Computed values

r²SCAN+rVV10 gives ordered AgTe0.5Se0.5S [Cc] a bulk modulus B$_{0}$ of 25 GPa.
GGA-PBEsol predicts that sinoite (disilicon dinitride oxide) has a c$_{33}$ of 306 GPa, a c$_{44}$ of 131 GPa and a c$_{66}$ of 72.8 GPa.
HSE predicts that F on O's site next to a vacancy of Ti in rutile TiO2 [P42/mnm] (remark: sensitive to the host's soft mode; the host may rearrange around F_O–v_Ti(+1); F_O–v_Ti can rearrange into a lower defect) has a charge-state transition level (-3/+1) referenced to the VBM of 1.07 eV and a charge-state transition level (-3/+1) under the CBM of 2.32 eV.
HSE06 with spin–orbit coupling gives electrons in the conduction band of hexagonal barium titanium sulfide [P6$_{3}$/mmc, hexagonal] a S (300 K, doping 1e+18 cm⁻³) of -252 uV/K, a S (300 K, doping 1e+19 cm⁻³) of -124 uV/K and a S (300 K, doping 1e+20 cm⁻³) of -51 uV/K.